PBEsol run on Nb2RuPt3Si4 (P-4m2), at 15 GPa finished: V/N = 14.4 Å3/atom
HSE06 run on MgAgAs-type PrNiBi finished: V/N = 24.2 Å3/atom
r2SCAN run on SrAlSi (I41md) finished: V/N = 24.4 Å3/atom
PBEsol run on Ba2BiPbS6 (P4/mmm) finished: V/N = 27.6 Å3/atom